According to isotropic Eliashberg theory in r²SCAN, hexagonal C40 TiSi$_{2}$ has an isotropic Migdal–Eliashberg critical temperature of 0.1 K.

According to isotropic Eliashberg theory in r²SCAN, Ru$_{2}$Sc$_{3}$Li (P4/mmm) has an isotropic Migdal–Eliashberg critical temperature of 0.0 K.

At the isotropic Eliashberg theory in PBEsol level, Ga$_{5}$Ag$_{5}$Sr$_{2}$ (Pmmm) shows an isotropic Migdal–Eliashberg critical temperature of 1.8 K.

At the Eliashberg theory (on r²SCAN's linear response, with PBEsol's spin-orbit correction) level, TiNbTe (P4/nmm) (spin-orbit: if heavy) shows an isotropic Migdal–Eliashberg critical temperature of 2.0 K, an anisotropic Eliashberg Tc with the r2SCAN functional (incl. SOC correction, if any) of 2.6 K, an electron-phonon coupling constant λ of 0.56, a logarithmic moment ω$_{log}$ of the Eliashberg spectral function at the r2SCAN level, after any spin-orbit correction of 16.3 meV, a Sommerfeld coefficient γ (r2SCAN, SOC-corrected where applicable) of 8.10 mJ/(mol K²) and a clean-limit London penetration depth (r2SCAN, with any spin-orbit correction) of 78 nm.

According to isotropic Eliashberg theory in r²SCAN, SnIrHf (F$\bar{4}$3m) has an isotropic Migdal–Eliashberg critical temperature of 3.2 K.